| compound | symmetry | theory | result |
|---|---|---|---|
| cubic TiCu3 | Pm-3m, #221 | BEEF-vdW | net magnetic moment 1.47 μB per formula unit |
| TiPt5Zn2 | P4/mmm | r²SCAN | magnetic moment 0.00 μB/formula unit |